DFT results

We ran r2SCAN on Hf2N2S in I4/mmm and found that its unit cell volume is 199.9 Å³ and its number of atoms in the cell is 10. We ran PBE on In3AlN4 in P3m1 and found that its cell volume V is 117.5 Å³ and its number of atoms in the cell is 8. We ran r2SCAN on Ag2SnSb in R3m and found that its unit-cell volume (hexagonal axes) is 290.5 Å³ and its number of atoms in the cell is 12. When Hf2ZrRu9C3 in P-3m1 is calculated with r2SCAN, the unit cell volume (15 atoms) is 201.4 Å³.